| Formula | Space group | Theory | Volume [Å³ per atom] |
|---|---|---|---|
| C20H28Na2O26Zn | C2/m | r2SCAN+rVV10 | 9.2 |